{"compound": "Mg1 Ni1 O9 Ti3 Zn1", "space_group": "P3, No. 143", "method": "HSE06", "largest absolute integrated magnetization in any Ni atomic sphere [μ_B]": 1.71}